Task: estimate the r2SCAN+U result for MoY₂O₅ in Pnma.
Answer: highest phonon frequency ω_max 679 1/cm, frequency of the uppermost LO branch as q → 0 679 1/cm, average phonon frequency 351 1/cm, equivalent Debye temperature for the first phonon frequency moment 674 K, width of the widest forbidden frequency range between phonon bands 0 1/cm and zero-point energy 65.3 meV/atom

Q: What does r2SCAN give for Bi₂Ni₄Zr₃Sb₂ in I4̄2m?
A: The highest phonon frequency ω_max is 252 1/cm, the frequency of the uppermost LO branch as q → 0 is 252 1/cm, the average phonon frequency is 164 1/cm, the equivalent Debye temperature for the first phonon frequency moment is 314 K, the width of the widest forbidden frequency range between phonon bands is 0 1/cm and the zero-point energy is 30.4 meV/atom.

Task: estimate the r2SCAN+rVV10 result for TbH₂Br in R3̄m.
Answer: highest phonon frequency ω_max 1342 1/cm, frequency of the uppermost LO branch as q → 0 1342 1/cm, average phonon frequency 569 1/cm, equivalent Debye temperature for the first phonon frequency moment 1091 K, width of the widest forbidden frequency range between phonon bands 228 1/cm and zero-point energy 105.8 meV/atom

Q: What does r2SCAN give for Zn₂CaSrF₈ in I4̄?
A: The highest phonon frequency ω_max is 512 1/cm, the frequency of the uppermost LO branch as q → 0 is 512 1/cm, the average phonon frequency is 243 1/cm, the equivalent Debye temperature for the first phonon frequency moment is 467 K, the width of the widest forbidden frequency range between phonon bands is 29 1/cm and the zero-point energy is 45.2 meV/atom.

Q: What does r2SCAN give for In₃Gd₅O in I4/mcm?
A: The highest phonon frequency ω_max is 385 1/cm, the average phonon frequency is 122 1/cm, the equivalent Debye temperature for the first phonon frequency moment is 234 K, the width of the widest forbidden frequency range between phonon bands is 184 1/cm, the zero-point energy is 22.7 meV/atom and the mass-specific isochoric heat capacity at 298 K is 0.188 kJ/(kg K).

Task: estimate the r2SCAN result for Ba2Ta15O32 in R-3 (remark: may be too low, without LO-TO splitting).
Answer: highest phonon frequency ω_max 886 1/cm

Q: What does r2SCAN give for IrMgSr₃O₆ in R3̄c (remark: may be too low, without LO-TO splitting)?
A: The highest phonon frequency ω_max is 660 1/cm.

Task: estimate the r2SCAN+rVV10 result for TiSe5 in Cmcm (remark: may be too low, without LO-TO splitting).
Answer: highest phonon frequency ω_max 350 1/cm

Task: estimate the r2SCAN result for CuAsOSe in P2₁.
Answer: highest phonon frequency ω_max 790 1/cm, frequency of the uppermost LO branch as q → 0 790 1/cm, average phonon frequency 216 1/cm, equivalent Debye temperature for the first phonon frequency moment 414 K, width of the widest forbidden frequency range between phonon bands 98 1/cm and zero-point energy 40.1 meV/atom

Q: What does r2SCAN give for K2Ti4O9 in C2/m?
A: The highest phonon frequency ω_max is 955 1/cm, the frequency of the uppermost LO branch as q → 0 is 955 1/cm, the average phonon frequency is 363 1/cm, the equivalent Debye temperature for the first phonon frequency moment is 696 K, the width of the widest forbidden frequency range between phonon bands is 0 1/cm and the zero-point energy is 67.5 meV/atom.

Task: estimate the r2SCAN result for Mg₄Bi₂O₉ in P3̄c1.
Answer: highest phonon frequency ω_max 653 1/cm, frequency of the uppermost LO branch as q → 0 651 1/cm, average phonon frequency 364 1/cm, equivalent Debye temperature for the first phonon frequency moment 699 K, width of the widest forbidden frequency range between phonon bands 34 1/cm and zero-point energy 67.8 meV/atom

Q: What does r2SCAN give for Ni₈Co in I4/mmm?
A: The highest phonon frequency ω_max is 303 1/cm, the average phonon frequency is 214 1/cm, the equivalent Debye temperature for the first phonon frequency moment is 410 K, the width of the widest forbidden frequency range between phonon bands is 0 1/cm, the zero-point energy is 39.8 meV/atom and the mass-specific isochoric heat capacity at 298 K is 0.387 kJ/(kg K).

Q: What does r2SCAN+rVV10 give for In₂TeS₅ in P1?
A: The highest phonon frequency ω_max is 380 1/cm, the frequency of the uppermost LO branch as q → 0 is 380 1/cm, the average phonon frequency is 185 1/cm, the equivalent Debye temperature for the first phonon frequency moment is 356 K, the width of the widest forbidden frequency range between phonon bands is 19 1/cm and the zero-point energy is 34.5 meV/atom.

Q: What does r2SCAN give for Sc6WO12 in R-3?
A: The highest phonon frequency ω_max is 843 1/cm, the average phonon frequency is 377 1/cm, the equivalent Debye temperature for the first phonon frequency moment is 723 K, the width of the widest forbidden frequency range between phonon bands is 67 1/cm, the zero-point energy is 70.1 meV/atom and the mass-specific isochoric heat capacity at 298 K is 0.551 kJ/(kg K).

Task: estimate the r2SCAN+U result for PtCoCa₂O₆ in P1̄ (remark: has imaginary modes; may be too low, without LO-TO splitting).
Answer: highest phonon frequency ω_max 703 1/cm

Task: estimate the r2SCAN+rVV10 result for beta-zirconium nitride iodide.
Answer: highest phonon frequency ω_max 666 1/cm, frequency of the uppermost LO branch as q → 0 666 1/cm, average phonon frequency 272 1/cm, equivalent Debye temperature for the first phonon frequency moment 523 K, width of the widest forbidden frequency range between phonon bands 61 1/cm and zero-point energy 50.7 meV/atom

Q: What does r2SCAN+U give for MoCrAlO₆ in P4₂nm?
A: The highest phonon frequency ω_max is 843 1/cm, the average phonon frequency is 430 1/cm, the equivalent Debye temperature for the first phonon frequency moment is 825 K, the width of the widest forbidden frequency range between phonon bands is 17 1/cm, the zero-point energy is 80.0 meV/atom and the mass-specific isochoric heat capacity at 298 K is 0.579 kJ/(kg K).

Q: What does r2SCAN give for V₂SnO₆ in C2/m (remark: has imaginary modes; may be too low, without LO-TO splitting)?
A: The highest phonon frequency ω_max is 769 1/cm.

Q: What does r2SCAN give for ZnNa₂O₂ in P2₁/c?
A: The highest phonon frequency ω_max is 607 1/cm, the average phonon frequency is 264 1/cm, the equivalent Debye temperature for the first phonon frequency moment is 506 K, the width of the widest forbidden frequency range between phonon bands is 0 1/cm, the zero-point energy is 49.0 meV/atom and the mass-specific isochoric heat capacity at 298 K is 0.746 kJ/(kg K).

Task: estimate the r2SCAN result for YN in P63/mmc.
Answer: highest phonon frequency ω_max 619 1/cm, frequency of the uppermost LO branch as q → 0 619 1/cm, average phonon frequency 311 1/cm, equivalent Debye temperature for the first phonon frequency moment 597 K, width of the widest forbidden frequency range between phonon bands 0 1/cm and zero-point energy 57.9 meV/atom

Q: What does r2SCAN give for Hf3NiPd3As4 in Pm (remark: may be too low, without LO-TO splitting)?
A: The highest phonon frequency ω_max is 266 1/cm.

Q: What does r2SCAN give for RhLaBa₃O₆ in R3̄c?
A: The highest phonon frequency ω_max is 531 1/cm, the frequency of the uppermost LO branch as q → 0 is 531 1/cm, the average phonon frequency is 250 1/cm, the equivalent Debye temperature for the first phonon frequency moment is 479 K, the width of the widest forbidden frequency range between phonon bands is 0 1/cm and the zero-point energy is 46.5 meV/atom.

Task: estimate the r2SCAN+rVV10 result for NiCs₂P₂S₆ in P2₁/c.
Answer: highest phonon frequency ω_max 648 1/cm, frequency of the uppermost LO branch as q → 0 644 1/cm, average phonon frequency 227 1/cm, equivalent Debye temperature for the first phonon frequency moment 435 K, width of the widest forbidden frequency range between phonon bands 115 1/cm and zero-point energy 42.1 meV/atom

Q: What does r2SCAN give for Al₃CuP₂Se₂ in P4̄m2?
A: The highest phonon frequency ω_max is 485 1/cm, the frequency of the uppermost LO branch as q → 0 is 485 1/cm, the average phonon frequency is 247 1/cm, the equivalent Debye temperature for the first phonon frequency moment is 474 K, the width of the widest forbidden frequency range between phonon bands is 0 1/cm and the zero-point energy is 46.0 meV/atom.